Simulation summary

Crystal	Space group	Case	Method	Result
MnRu3Si6	P-4c2	double counting: fixed, bands: pbesol, kelvin: 600	PBEsol+DMFT at 600 K with a fixed double counting, paramagnetic	PM-state E_gap (DMFT) 0.0 eV; mass renormalisation factor within DMFT 1.70; DMFT electronic specific heat coefficient per formula unit 39.4 mJ/(mol K²); maximum single-axis long-lived local moment of the paramagnetic phase from DMFT 0.86 Bohr magnetons; largest instantaneous local magnetic moment along one axis from DMFT 1.99 Bohr magnetons
Na3As	P63/mmc	-	HSE06+SOC	a-axis electrical conductivity per relaxation time σ/τ of the undoped material at 600 K 0.0087 ×10¹⁸ per Ω m s; a-axis electrical conductivity per relaxation time σ/τ of the undoped material at 900 K 0.14 ×10¹⁸ per Ω m s; intrinsic σ/τ along c at 600 K 0.0082 ×10¹⁸ per Ω m s; intrinsic σ/τ along c at 900 K 0.14 ×10¹⁸ per Ω m s
MgZnTe2	P3m1	-	r2SCAN and r2SCAN+rVV10	max. EO coefficient r_ij 2.63 pm/V; (n³r)_max 41.9 pm/V; largest electro-optic n³r normalised to the permittivity along the field 4.73 pm/V
La8Bi5Te	I-4	-	DFT-r2SCAN	ΔH_f -1.18 eV atom⁻¹